Computed values

With r²SCAN, we obtain for F6HgSr2 in I4/mmm, No. 139 a unit cell volume of 279.2 Å³ and a number of formula units Z of 2.

Calculations on BiLaZr in P4/nmm, No. 129 with PBE yield a unit cell volume of 177.7 Å³, a number of formula units Z of 2 and a volume per atom of 29.61 Å³.

With r²SCAN, we obtain for Pt2RhSn3Sr3 in P-62m, No. 189 a unit cell volume of 215.4 Å³ and a number of formula units Z of 1.

With r²SCAN, we obtain for beta-BiKSe2 a unit cell volume (hexagonal axes) of 367.1 Å³ and a number of formula units Z of 3.

Calculations on Bi2Li3Sn2 in C2/m, No. 12 with vdW-DF yield a cell volume of 379.0 Å³ and a number of formula units Z of 2.

With N12, we obtain for AlAu2 in C2/m, No. 12 a volume of the conventional unit cell of 201.0 Å³ and a number of atoms in the cell of 12.

With PET-OMat-S (machine-learned potential), we obtain for AcK2SbTe4 in P2/m, No. 10 a volume of the conventional unit cell of 317.0 Å³ and a number of formula units Z of 1.

Calculations on CdZnS2 in P3m1 with PBE+D3 yield a unit cell volume of 89.68 Å³, a number of formula units Z of 1 and a volume per atom of 22.42 Å³.

With GFN1-xTB (tight binding), we obtain for As3Ga2In in P3m1, No. 156 a volume of the unit cell (Z = 1) of 147.3 Å³ and a volume per atom of 24.56 Å³.

Calculations on AgNi2Sn in Fm-3m, No. 225 with r²SCAN yield a unit cell volume (16 atoms) of 229.4 Å³ and a volume per atom of 14.34 Å³.

With r²SCAN, we obtain for AlLaO8Ta2 in P2/m, No. 10 a cell volume of 147.6 Å³ and a number of formula units Z of 1.

With r2SCAN+D4, we obtain for defect chalcopyrite Ga2S4Zn a cell volume V of 288.4 Å³ and a number of atoms in the cell of 14.

Calculations on L-FMg2N with PBEsol yield a volume of the conventional unit cell of 175.1 Å³ and a number of atoms in the cell of 16.

Calculations on zincblende AlAs in F-43m, No. 216 with SevenNet-0 (machine-learned potential) yield a volume of the conventional unit cell of 188.0 Å³, a number of atoms in the cell of 8 and a volume per atom of 23.50 Å³.

With PBE+D3(BJ), we obtain for Ga2SeTe in P3m1, No. 156 a unit cell volume of 216.9 Å³ and a number of atoms in the cell of 8.

Calculations on Cd3SSe5Zn3 in Cm, No. 8 with HSE06 yield a unit cell volume (Z = 2) of 609.5 Å³.

Calculations on SrCuP in P63/mmc with HSE06 yield a volume of the conventional unit cell of 125.5 Å³, a number of atoms in the cell of 6 and a volume per atom of 20.91 Å³.

Calculations on C5Mo2Ta3 in Immm, No. 71 with r²SCAN yield a conventional cell volume of 216.5 Å³ and a number of atoms in the cell of 20.

With r²SCAN, we obtain for B2O6ZnZr in R-3, No. 148 a conventional cell volume (hexagonal axes, 30 atoms) of 297.6 Å³ and a volume per atom of 9.920 Å³.

Calculations on La3Rh2Y2 in C2/m, No. 12 with r²SCAN yield a unit-cell volume (14 atoms) of 406.8 Å³.

With PBEsol, we obtain for Ir5Ni3 in Cmmm, No. 65 a volume of the conventional unit cell (16 atoms) of 205.6 Å³.

Calculations on cubic Cl3KMn with r2SCAN+U+rVV10 yield a conventional cell volume of 124.4 Å³ and a number of atoms in the cell of 5.

Calculations on GeS in P63mc, No. 186 with HSEsol yield a unit-cell volume (Z = 2) of 113.6 Å³.

With PBEsol, we obtain for GdLuCo2Si2 in Imma a volume of the unit cell of 394.8 Å³ and a number of atoms in the cell of 24.